AuGeSe3 [Pm, no. 6] by r²SCAN+rVV10 => net magnetic moment 0.0 μB/atom